Computed values

a KSb(100) slab (space group P21/c) was studied in r2SCAN, where its γ_surf equals 0.15 J/m².